{"formula": "trigonal HfAl₄C₄", "sg": "P-3m1, no. 164", "case": "(10-10) surface plane, HfAl₂C₂ termination above Al₄C₄", "xc": "r²SCAN", "surface energy [J/m2]": 2.56}
{"formula": "monoclinic MoCo", "sg": "P2₁/m, no. 11", "case": "(110) surface plane", "xc": "r²SCAN", "surface energy [J/m2]": 2.82}
{"formula": "hexagonal Ba₂LaAg₆", "sg": "P6/mmm, no. 191", "case": "(10-10) surface plane, 7.2 Å thick", "xc": "GGA-PBEsol", "surface energy [J/m2]": 0.75}
{"formula": "triclinic C₆H₄AgN₅", "sg": "P-1, no. 2", "case": "(021) surface plane, H termination above AgCNH₂", "xc": "r2SCAN+rVV10", "surface energy [J/m2]": 0.18}
{"formula": "rhombohedral Ba₂Zr₇O₁₆", "sg": "R-3, no. 148", "case": "(12-35) surface plane", "xc": "r²SCAN", "surface energy [J/m2]": 1.06}
{"formula": "Mg4Al", "sg": "Immm", "case": "(011) surface, ending in Mg over Mg and Al", "xc": "r²SCAN", "surface energy [J/m2]": 0.87}
{"formula": "tetragonal Y₂PdGa", "sg": "P4/mmm, no. 123", "case": "(110) surface plane, 4.9 Å thick", "xc": "HISS", "remark": "doubtful: it includes the strain energy of another functional's geometry", "surface energy [J/m2]": 1.14}